Calculations on BBeCu5F16Li (P1, No. 1) with PET-OMat, harmonic, at constant volume, on a structure that the potential relaxed and DFT didn't yield a harmonic heat capacity at 298 K by a learned potential of 482 J/(mol K). Calculations on O4VYb2 (P4_2/ncm, No. 138) with a learned potential, harmonic, at constant volume, on a structure that the potential relaxed and DFT didn't yield a harmonic heat capacity at 298 K by a learned potential of 142.8 J/(mol K). With a learned potential, harmonic, at constant volume, on a structure that the potential relaxed and DFT didn't, we obtain for LaSnH (Cmcm) (element: Sn) a harmonic heat capacity at 298 K by a learned potential of 57.3 J/(mol K). With a learned potential, harmonic, at constant volume, on a structure that the potential relaxed and DFT didn't, we obtain for gallium monoxide (GaO) (P2_1/m, No. 11) a harmonic heat capacity at 298 K by a learned potential of 39.0 J/(mol K). With a learned potential, harmonic, at constant volume, on a structure that the potential relaxed and DFT didn't, we obtain for Mo7O(P2O7)6 (P1) a harmonic heat capacity at 298 K by a learned potential of 973 J/(mol K). Calculations on P2S6Tl2 (Immm, No. 71) (element: Tl) with a learned potential, harmonic, at constant volume, on a structure that the potential relaxed and DFT didn't yield a harmonic heat capacity at 298 K by a learned potential of 215 J/(mol K). With a learned potential, harmonic, at constant volume, on a structure that the potential relaxed and DFT didn't, we obtain for Li17Sr2 (R-3m, No. 166) (element: Sr) a harmonic heat capacity at 298 K by a learned potential of 435 J/(mol K). Calculations on InMo3Te3 (P63/m) (element: Te) with a learned potential, harmonic, at constant volume, on a structure that the potential relaxed and DFT didn't yield a harmonic heat capacity at 298 K by a learned potential of 165.9 J/(mol K).